DFT results

ordered SrTe0.2Se0.8 (space group I4/m), T = 300 K / r2SCAN+rVV10 / lattice thermal conductivity (a): 7.3 W/(m K) / lattice thermal conductivity (b): 7.3 W/(m K) / lattice thermal conductivity (c): 8.1 W/(m K)
XeF2N2O4 (space group P-1) / r2SCAN+rVV10 / bulk modulus: 14 GPa
Al2Ti6O (space group Fm-3m) / r²SCAN / interband ε2 (3 eV): 12 / interband ε2 (5 eV): 11
VO(SO4)·3H2O (space group P21/c) / r2SCAN+U+rVV10 / electrons per atom (filled shells, O 2p): 4.9 / band centre from the valence band top (filled shells, O 2p): -4.41 eV
rhombohedral SnSb2Te4(0001)/rhombohedral LaAlO3(01-12) interface / r2SCAN+rVV10 / shortest distance across: 2.03 Å
Sc4SbS3 (space group P63/mmc) / r²SCAN / shear modulus: 57 GPa / Young's modulus: 143 GPa
SnCo3O8 (space group P63mc) / r2SCAN+U / bulk modulus: 152 GPa
ZnRh6Cr (space group P4/mmm) / r2SCAN with spin–orbit coupling / magnetic anisotropy constant: 0.13 MJ/m³ / magnetic anisotropy energy: 0.087 meV per magnetic atom
Sc4AsSe3 (space group Cmmm), under biaxial strain of +2% in the (001) plane / HSE06 / density of states within about 0.2 eV of the Fermi level: 0.402 states/eV per atom / energy relative to the unstrained cell: 7.914 meV/atom / mean in-plane stress, positive in tension: 3.109 GPa
NbYbEu2O6 (space group P21/c) / r²SCAN / energy above hull: 0.0 meV/atom / cohesive energy: 6.32 eV/atom / density: 8.07 g/cm³ / formation energy with spin-orbit coupling: -3.344 eV/atom
Mn3LiCs4Br12 (space group Im-3m) / r2SCAN+U+rVV10 / field gradient's asymmetry (Mn): 0.00 / quadrupole coupling size (Mn): 22.2 MHz / highest NQR line (Mn): 6.66 MHz
Sn3Cu2Ca2 (space group C2/m) / r²SCAN / permittivity at 633 nm (ε1): -7.9 / permittivity at 633 nm (ε2): 17
Al4GaIn2P7 (space group Imm2), neutral antisite gallium on the phosphorus sublattice (Ga_{P}) (next to 4 Al), 28 atoms/cell / TM (remark: doubtful: the moment doesn't fit the electron count, so bands are partly filled on this k-mesh) / net spin moment of the cell: 1.63 μB / largest spin moment on one atom: 0.299 μB
BaAuIn2Ge (space group I4mm), (100) surface, 7.0 Å film / LDA / density of states within about 0.2 eV of the Fermi level: 0.492 states/eV per atom
Cr2TlSe4 (space group P2/m) / r2SCAN+rVV10 / resistivity times mean free path along worst axis: 113 ×10⁻¹⁶ Ω m² / spin polarisation of current: 36 %
InSc3 (space group Pmmn) / r²SCAN / plasma frequency: 2.12 eV / rms Fermi velocity: 2.50 ×10⁵ m/s / resistivity times mean free path: 29.6 ×10⁻¹⁶ Ω m² / lowest plasma frequency: 1.87 eV / highest plasma frequency: 2.43 eV / resistivity times mean free path along best axis: 22.7 ×10⁻¹⁶ Ω m²
SbP5 (space group Cm) / r2SCAN+rVV10 / vibrational free energy (50 K): 46 meV/atom / vibrational free energy (100 K): 42 meV/atom / vibrational free energy (200 K): 27 meV/atom / vibrational free energy (600 K): -112 meV/atom / vibrational free energy (1000 K): -323 meV/atom
F-43m BN(110) on Fd-3m C(110), fit 2 / HSE06 (remark: this method missed its lab check) / conduction offset (film less substrate): -1.03 eV
Sr2ZrTiN4 (space group P4mm) / LMBJ / hole mass (harmonic mean over directions): 0.697 m_e
Ga2Pd4ScMg (space group R-3m) / PBEsol / density of states within about 0.4 eV of the Fermi level: 0.448 states/eV per atom
In3Ga3N5As (space group P3m1) / SevenNet-0 (machine-learned potential) (remark: without LO-TO splitting) / highest zone-center phonon frequency: 546 cm-1
ZrNaKSe3 (space group C2/c) / r2SCAN+rVV10 / quadrupole coupling size (Na): 1.13 MHz / highest NQR line (Na): 0.577 MHz / field gradient Vzz (Zr): -4.21 ×10²¹ V/m² / field gradient's asymmetry (Zr): 0.89 / quadrupole coupling size (Zr): 17.9 MHz / highest NQR line (Zr): 4.82 MHz
Ni5Ga2Te4 (space group P-3m1) / r2SCAN+rVV10 / formation energy: -0.24 eV/atom
Rh3Ti (space group Pm-3m), T = 300 K / r²SCAN / frequency below which heat is carried (50%): 133 cm-1 / frequency below which heat is carried (90%): 184 cm-1